| Crystal | Symmetry | Case | Functional | Remark | Result | lab value |
|---|---|---|---|---|---|---|
| α-NaFeO2 | R-3m | - | r²SCAN+U | - | elastic shear modulus 80.9 GPa; modulus of elasticity 200 GPa; Poisson coefficient 0.24; crystal density 4.33 g/cc; B 126 GPa; universal elastic anisotropy index 0.24 | NaFeO2 (phase not stated): density 4.05 g/cm³ |
| Co4Cu5 | I4/mmm | on the lattice of Co4Pt5 | PBEsol+DMFT | - | max. long-lived d moment (PM state) 1.672 μ_B; largest instantaneous d-shell magnetic moment 1.882 μ_B | - |
| β-Si3N4 | P63/m | Hf on Si's site next to P on Si's site | HSE06 | shallow levels aren't counted | most positive stable charge state 1 e | - |
| HfAu2Ga | #123 | - | HSE06 | - | calculated Eg 0.00 eV | - |
| Ag3NbS4 | #215 | missing S atom, in the growth limit that most favours this defect | r²SCAN+rVV10 with HSE06 band edges | further charges may be stable | formation energy at the VBM for charge state +1 2.36 eV; formation energy at the VBM for charge state 0 2.20 eV; formation energy at the VBM for charge state -1 4.51 eV; formation energy at the VBM for charge state -2 7.51 eV | - |
| Sr3Ga3Ge2NbO14 | #150 | - | r2SCAN | - | root mean square atomic displacement (Nb, ∥ c, 298 K) 0.064 Å; root-mean-square displacement of niobium perpendicular to the c axis at 298 K 0.076 Å; root mean square atomic displacement (O, ∥ c, 298 K) 0.090 Å; root-mean-square displacement of oxygen perpendicular to the c axis at 298 K 0.102 Å | - |
| Ba2SrS3 | #164 | - | PET-OMAD-S (machine-learned potential) | - | elastic modulus C44 35.39 GPa; Poisson's ratio νH in the Hill approximation 0.267; polycrystalline longitudinal sound velocity 4.388 km s⁻¹; aggregate shear-wave velocity VS 2.474 km s⁻¹; Debye temperature ΘD from the average sound velocity 263.5 K | - |
| Li3YSc2Se6 | #12 | - | r2SCAN | - | r2SCAN Eg w/o SOC 1.67 eV | - |